Calculated properties

compound  space group  theory  first-step O₂ uptake by mass [%]
ZnTiN2  P-4m2  DFT-r2SCAN  34.0